formula; symmetry; system; method; remark; ΔHf (EF = E_VBM + Eg/2) [eV]
Bi2BrO4Tb; P4/mmm, #123; Br-site Se, at the defect's most favorable μ limit; r2SCAN with HSE06 band edges; -; 0.44
WS2; P-6m2; interstitial S, in the growth that favours it most; r2SCAN+rVV10 with HSE06 band edges; further charges may be stable; 1.81
Cs2Ni3S4; P6_3/mmc, #194; S-site F, Wyckoff position 4f (1/3, 2/3, 0.65), most favorable growth conditions for the defect; r2SCAN+rVV10 with HSE06 band edges; -; 1.75
baddeleyite-type HfO2; -; Hf-site Y, at the defect's most favorable μ limit; r2SCAN with HSE06 band edges; -; -0.02
PtO2; P63mc; interstitial H, in equilibrium with the phases into which the crystal would decompose; r2SCAN+rVV10 with HSE06 band edges; -; 1.02
LiSi2N3; Cmc21; Si on N's site, site 4a at 0 0.23 0.57, in the growth that favours it most; r2SCAN with HSE06 band edges; further charges may be stable; 4.81
Ca3Al3NbSi2O14; P321; Al vacancy, in the growth that favours it most; r2SCAN with HSE06 band edges; further charges may be stable; 3.50
O6Sc2Te; P4_2/mnm, #136; vacancy on the Sc sublattice, at the defect's most favorable μ limit; r2SCAN with HSE06 band edges; further charges may be stable; 3.55
F13Hf2Na5; C2/m, #12; antisite Hf on the Na sublattice, Wyckoff position 2a at (0, 0, 0), chemical potentials most favourable to the defect; r2SCAN with HSE06 band edges; -; -3.09
MoO12Y6; R-3, #148; Y-site Mg, at the defect's most favorable μ limit; r2SCAN with HSE06 band edges; further charges may be stable; 1.23
RbSb2; C2/m; C on Sb's site, site 4i at 0.1 0 0.61, in the growth that favours it most; r2SCAN+rVV10 with HSE06 band edges; -; 3.53
zincospiroffite (O8Te3Zn2); -; Te self-interstitial, at the defect's most favorable μ limit; r2SCAN with HSE06 band edges; further charges may be stable; 3.42